Computed values

formula, symmetry, functional, unit-cell volume (10 atoms) [Å³]
CsNaMnTe2, "I-4m2, tetragonal", HSE06, 364.9